Computed values

r2SCAN run on Zn2ScSbO6 (R3), (11-20) slab, O termination above O and O, from the bulk band edges finished: surface electron affinity χ = 4.15 eV
r2SCAN+rVV10 with HSE06 band edges run on P63/mmc WS2(0001)/C2/c SnNb2O6(100) interface finished: VBM of WS2 relative to SnNb2O6 = 0.14 eV, CBM of WS2 relative to SnNb2O6 = -0.84 eV
r2SCAN run on ZrPt2Si2 (P4/nmm) finished: single-crystal elastic constant C11 = 263 GPa, single-crystal elastic constant C12 = 139 GPa, single-crystal elastic constant C13 = 148 GPa, single-crystal elastic constant C33 = 329 GPa, single-crystal elastic constant C44 = 83.0 GPa, single-crystal elastic constant C66 = 42.3 GPa
r2SCAN+rVV10 run on La4AsTe3 (Cmmm) finished: N_5d(EF) of La in states/(eV·La atom) = 0.75, N_4f(EF) of La in states/(eV·La atom) = 0.15, N_4s(EF) of As in states/(eV·As atom) = 0.003, N_4p(EF) of As in states/(eV·As atom) = 0.054, N_5s(EF) of Te in states/(eV·Te atom) = 0.003, N_5p(EF) of Te in states/(eV·Te atom) = 0.066